BaPtC₃ (space group No. 191); DFT-PBEsol; resistivity of a square wire of width 8 nm at room temperature, including spin-orbit coupling 18.9 μΩ·cm